Calculated properties

When amorphous Ge32Sb20S48 is calculated with hybrid DFT (HSE06) (remark: a learned potential made the glass), the theoretical gap without tail states is 1.838 eV.